First-principles data

| compound | space group | case | method | remark | result |
|---|---|---|---|---|---|
| alpha-quartz SiO2 | #154 | Mg-on-Si substitution next to a Li interstitial | PBE0 | the host may rearrange around Mg_Si–Li_i(+2) | double donor level (2+/+) above Ev 0.87 eV |
| beta-Ga2O3 | - | Pt-on-Ga substitution, Wyck. 4i, x/a = 0.34, y/b = 0, z/c = 0.19 | r2SCAN with HSE06 band edges | further charges may be stable | double donor level (2+/+) above Ev 0.54 eV; double donor level (2+/+) below Ec 3.64 eV |
| MgCN2 | #194 | O-on-N substitution | hybrid DFT (HSE06) | - | donor level (+/0) above Ev 3.17 eV; donor ionization energy (+/0) 1.80 eV; acceptor ionization energy (0/-) 3.38 eV; acceptor level (0/-) below Ec 1.59 eV |
| ZnAlPSe | #160 | O-on-P substitution | r2SCAN with HSE06 band edges | - | transition level (+/-) above Ev 1.79 eV; transition level (+/-) below Ec 1.12 eV |
| AgCuGa2Se4 | I-4 | Ag vacancy | r2SCAN with HSE06 band edges | - | acceptor ionization energy (0/-) 0.05 eV; acceptor level (0/-) below Ec 1.26 eV |
| CuBeGaSe3 | #8 | antisite Ga on the Be sublattice | hybrid DFT (HSE06) | - | transition level (+/-) above Ev 1.58 eV; transition level (+/-) below Ec 0.21 eV |
| amorphous Hf2Si2O5N2 | - | interstitial Cl, mean over sites | DFT (r2SCAN) | the same calculation in HSE06 failed its lab check in oxides; a learned potential made the glass | donor level (+/0) above Ev 0.62 eV; acceptor ionization energy (0/-) 0.62 eV; transition level (+/-) above Ev 0.62 eV |
| AgAuF4 | #140 | F self-interstitial | hybrid DFT (HSE06) | - | acceptor ionization energy (0/-) 1.16 eV; acceptor level (0/-) below Ec 1.50 eV |
| monoclinic HfO2 | P21/c | Nb on Hf's site next to interstitial H | hybrid DFT (HSE06) | - | double donor level (2+/+) above Ev 3.52 eV; double donor level (2+/+) below Ec 2.16 eV; donor level (+/0) above Ev 3.56 eV; donor ionization energy (+/0) 2.13 eV; acceptor ionization energy (0/-) 4.26 eV; acceptor level (0/-) below Ec 1.42 eV |
| AlN | - | W-on-Al substitution | r2SCAN with HSE06 band edges | - | acceptor ionization energy (0/-) 4.72 eV; acceptor level (0/-) below Ec 0.88 eV; double acceptor level (-/2-) above Ev 5.55 eV; double acceptor level (-/2-) below Ec 0.05 eV |
| β-La2WO6 | #19 | N-on-O substitution, crystallographic site 4a located at 0.0, 0.29, 0.82 | r2SCAN with HSE06 band edges | - | triple donor level (3+/2+) above Ev 1.63 eV; triple donor level (3+/2+) below Ec 3.12 eV |
| InAlO3 | #194 | Mg-on-In substitution | DD-RSH-CAM | further charges may be stable | acceptor ionization energy (0/-) 1.78 eV; acceptor level (0/-) below Ec 3.77 eV |
| high-temperature clinoenstatite (MgSiO3) | #15 | P-on-Si substitution | DD-RSH-CAM | - | transition level (+/-) above Ev 6.99 eV; transition level (+/-) below Ec 2.09 eV |
| pyrochlore Sc2Si2O7 | - | Ni-on-Sc substitution | hybrid DFT (HSE06) | - | acceptor ionization energy (0/-) 0.76 eV; acceptor level (0/-) below Ec 4.92 eV; double acceptor level (-/2-) above Ev 4.86 eV; double acceptor level (-/2-) below Ec 0.81 eV |
| sulvanite Cu3NbS4 | P-43m | Nb on Cu's site | r2SCAN with HSE06 band edges | - | donor level (+/0) above Ev 1.28 eV; donor ionization energy (+/0) 1.35 eV; acceptor ionization energy (0/-) 2.17 eV; acceptor level (0/-) below Ec 0.46 eV |
| Rb2Cu2TiS4 | P42/mcm | N on S's site | hybrid DFT (HSE06) | - | acceptor ionization energy (0/-) 0.96 eV; acceptor level (0/-) below Ec 1.68 eV |
| Al7BN8 | #8 | Al self-interstitial | r2SCAN with HSE06 band edges | - | triple donor level (3+/2+) above Ev 2.09 eV; triple donor level (3+/2+) below Ec 2.99 eV; double donor level (2+/+) above Ev 3.56 eV; double donor level (2+/+) below Ec 1.53 eV; donor level (+/0) above Ev 4.25 eV; donor ionization energy (+/0) 0.83 eV |
| γ-Ge3N4 | - | vacant Ge site, on the 16d position, fractional coordinates 0.5, 0.5, 0.5 | r2SCAN with HSE06 band edges | - | transition level (4+/3+) above Ev 0.40 eV; transition level (4+/3+) below Ec 3.04 eV; triple donor level (3+/2+) above Ev 0.89 eV; triple donor level (3+/2+) below Ec 2.55 eV; double donor level (2+/+) above Ev 1.03 eV; double donor level (2+/+) below Ec 2.41 eV |
| CuAlGeS4 | I-4 | Ge on Al's site | hybrid DFT (HSE06) | - | donor level (+/0) above Ev 2.06 eV; donor ionization energy (+/0) 0.91 eV; acceptor ionization energy (0/-) 2.13 eV; acceptor level (0/-) below Ec 0.84 eV |
| SrLaInO4 | Pca21 | N on O's site, site 4a at 0.03 0.95 0.69 | hybrid DFT (HSE06) | further charges may be stable | transition level (3+/0) above Ev 1.12 eV; transition level (3+/0) below Ec 3.18 eV; acceptor ionization energy (0/-) 1.77 eV; acceptor level (0/-) below Ec 2.54 eV |
| CuGa3As2Te2 | #115 | antisite Te on the As sublattice | DD-RSH-CAM | - | donor level (+/0) above Ev 1.15 eV; donor ionization energy (+/0) 0.00 eV |
| cubic BAs | - | antisite As on the B sublattice next to a C-on-As substitution | hybrid DFT (HSE06) | As_B–C_As(0) can rearrange into a lower defect; As_B–C_As can rearrange into a lower defect | acceptor ionization energy (0/-) 1.61 eV; acceptor level (0/-) below Ec 0.22 eV |
| theta-Al2O3 | - | N-on-O substitution next to a N-on-O substitution | PBE0 | - | triple donor level (3+/2+) above Ev 1.41 eV; transition level (2+/0) above Ev 1.94 eV; transition level (0/2-) above Ev 4.35 eV |
| Y3ScO6 | #148 | Mg-on-Sc substitution, crystallographic site 3a located at 0, 0, 0 | DD-RSH-CAM | - | double donor level (2+/+) above Ev 1.29 eV; double donor level (2+/+) below Ec 6.26 eV; transition level (+/-) above Ev 1.93 eV; transition level (+/-) below Ec 5.62 eV |
| LiH | #225 | Pm-on-Li substitution | hybrid DFT (HSE06) | 4f levels left out | double donor level (2+/+) above Ev 2.47 eV; double donor level (2+/+) below Ec 1.50 eV; donor level (+/0) above Ev 3.24 eV; donor ionization energy (+/0) 0.73 eV |
| Bi6Ti3TeO18 | #1 | vacant Te site | DD-RSH-CAM | - | transition level (4+/3+) above Ev 0.88 eV; transition level (4+/3+) below Ec 3.52 eV; transition level (0/2-) above Ev 1.67 eV; transition level (0/2-) below Ec 2.74 eV; transition level (2-/6-) above Ev 2.27 eV; transition level (2-/6-) below Ec 2.13 eV |
| K2AuP | #63 | S-on-P substitution | hybrid DFT (HSE06) | - | donor level (+/0) above Ev 1.46 eV; donor ionization energy (+/0) 0.04 eV |
| ordered HgGe0.5Si0.5As2 | #82 | P-on-Si substitution | hybrid DFT (HSE06) | - | donor level (+/0) above Ev 0.09 eV; donor ionization energy (+/0) 0.00 eV |
| beta-KBiS2 | - | antisite Bi on the K sublattice | r2SCAN+rVV10 with HSE06 band edges | further charges may be stable | double donor level (2+/+) above Ev 2.12 eV; double donor level (2+/+) below Ec 0.02 eV; donor level (+/0) above Ev 2.13 eV; donor ionization energy (+/0) 0.00 eV |
| KTP-type RbTiO(PO4) | - | H interstitial | hybrid DFT (HSE06) | - | donor level (+/0) above Ev 4.00 eV; donor ionization energy (+/0) 0.79 eV |
| BaY2O4 | #62 | Ba self-interstitial | hybrid DFT (HSE06) | further charges may be stable | double donor level (2+/+) above Ev 4.45 eV; double donor level (2+/+) below Ec 0.40 eV |
| MgHg2Se3 | #44 | La-on-Hg substitution | r2SCAN+rVV10 with HSE06 band edges | - | donor level (+/0) above Ev 0.96 eV; donor ionization energy (+/0) 0.01 eV |